Computed values

Calculations on marcasite-type RuAs2 (under biaxial strain of -1.5% in the (100) plane) with GGA-PBEsol yield a longest Ru–neighbour distance in the first coordination sphere of 2.462 Å and a strain component in the direction normal to (100) of 1.062 %.